PtY3Si3 (C2/m) by r²SCAN -> 4d-projected local density of states at the Fermi level per eV per yttrium atom 0.79, 5d-projected local density of states at the Fermi level per eV per platinum atom 0.26, 3p-projected local density of states at the Fermi level per eV per silicon atom 0.26